Calculated properties

crystal; space group; theory; result
rhombohedral arsenic telluride; -; r2SCAN+D4; "volume of the conventional unit cell (hexagonal axes) 427.0 Å³; number of atoms in the cell 15; volume per atom 28.47 Å³"
Fe2Rh5Zn; I4/mmm; r2SCAN; unit cell volume (16 atoms) 214.9 Å³
HfNb2CN2; P-3m1; MACE-MPA-0 (machine-learned potential); "conventional cell volume (6 atoms) 68.21 Å³; volume per atom 11.37 Å³"
Mg4SiGe3P2As6; P1; PBEsol; "unit-cell volume 377.6 Å³; number of formula units Z 1"
SrAl2Sn2; P-3m1; r2SCAN; conventional cell volume (Z = 1) 140.4 Å³
Pt-Ni compound PtNi5; Cmmm; HSEsol; "unit cell volume (12 atoms) 140.4 Å³; volume per atom 11.70 Å³"
HfAuAl; P-62m; PBEsol; unit cell volume (9 atoms) 161.8 Å³
tetradymite-type Sb2SeTe2; -; PET-MAD-S 1.6+D3(BJ) (machine-learned potential); volume of the conventional unit cell (hexagonal axes, Z = 3) 466.3 Å³
strontium niobium ruthenium oxide (Sr2NbRuO6); I4/m; PBEsol; "volume of the conventional unit cell 246.9 Å³; number of atoms in the cell 20"
NiP2Se7; P-1; r2SCAN+rVV10; cell volume V (20 atoms) 497.4 Å³
titanium copper telluride (Ti6CuTe2); P-62m; HSE06; "conventional cell volume 156.3 Å³; number of atoms in the cell 9"
monticellite (calcium magnesium orthosilicate); Pnma; r2SCAN; "volume of the conventional unit cell 339.9 Å³; number of atoms in the cell 28"
beta-silicon carbide; -; PET-OMAD-S (machine-learned potential); "unit-cell volume 82.75 Å³; number of formula units Z 4"
Pt-In-Al compound Pt2In2Al; P-3m1; r2SCAN; "conventional cell volume 92.70 Å³; number of atoms in the cell 5"
sodium metaborate; P21/c; r2SCAN+rVV10; "cell volume 161.1 Å³; number of formula units Z 4; volume per atom 10.07 Å³"
gallium aluminum nitride (Ga3AlN4); Cm; PET-MAD-S 1.6 (machine-learned potential); "unit cell volume 178.1 Å³; number of formula units Z 2"